Computed values

According to r2SCAN+D4+SOC, La$_{4}$S$_{4}$TeSe (C2/m, monoclinic) has a cell volume V (20 atoms) of 689.4 Å³.

According to DFT (PBEsol), inverse perovskite Lu$_{3}$InN has a cell volume V of 98.48 Å³, a number of atoms in the cell of 5 and a volume per atom of 19.70 Å³.

At the r2SCAN+rVV10 level, RbMgInBr$_{6}$ (P-31c, trigonal) shows a cell volume V (Z = 2) of 619.9 Å³ and a volume per atom of 34.44 Å³.

At the r2SCAN meta-GGA level, Cs$_{2}$AuO$_{2}$I (Cmcm, orthorhombic) shows a cell volume V of 925.0 Å³ and a number of atoms in the cell of 24.

According to r2SCAN meta-GGA, Be$_{2}$SnGeAs$_{4}$ (I-4, tetragonal) has a cell volume V of 336.2 Å³, a number of atoms in the cell of 16 and a volume per atom of 21.01 Å³.

According to r2SCAN+rVV10, Ag$_{2}$CdSiTe$_{2}$S$_{2}$ (C2, monoclinic) has a cell volume V (Z = 2) of 414.1 Å³.

At the MACE-MPA-0 (machine-learned potential) level, barium silicide (P6/mmm, hexagonal) shows a cell volume V of 76.96 Å³ and a number of atoms in the cell of 3.

According to AM05, gamma-trisilicon tetranitride (Fd-3m, cubic) has a cell volume V (Z = 8) of 466.9 Å³.

According to r2SCAN+rVV10, Mg$_{5}$CrAs$_{4}$ (P2$_{1}$/m, monoclinic) has a cell volume V (20 atoms) of 412.6 Å³.

At the DFT (PBEsol) level, BaAlInO4 (P63) shows a cell volume V (Z = 2) of 232.7 Å³ and a volume per atom of 16.62 Å³.

According to SCAN+rVV10, InB$_{3}$N$_{4}$ (R3m, rhombohedral) has a cell volume V (hexagonal axes) of 190.3 Å³, a number of atoms in the cell of 24 and a volume per atom of 7.928 Å³.

At the r2SCAN meta-GGA level, Ba$_{4}$SrHf$_{5}$O$_{15}$ (R-3m, rhombohedral) shows a cell volume V (hexagonal axes) of 1084 Å³, a number of formula units Z of 3 and a volume per atom of 14.46 Å³.

According to r2SCAN meta-GGA, WMo$_{2}$Si$_{6}$ (C222, orthorhombic) has a cell volume V (18 atoms) of 239.6 Å³.

According to MS-B86bl, zirconium disilicide (Cmcm, orthorhombic) has a cell volume V (Z = 4) of 200.3 Å³.

According to DFT (PBE), HfSiC2 (P3m1) has a cell volume V of 53.53 Å³, a number of atoms in the cell of 4 and a volume per atom of 13.38 Å³.

At the rVV10 level, BiSbSSe$_{2}$ (Cm, monoclinic) shows a cell volume V (Z = 4) of 562.0 Å³ and a volume per atom of 28.10 Å³.